Simulation summary

1. Mg2GdYNi8 (space group R3m): PBE+U (remark: another spin order may be lower) total magnetic moment 6.65 μB/formula unit
2. Br2Eu3GeS4 (space group R3): r2SCAN+rVV10 magnetic moment 21.0 μB per formula unit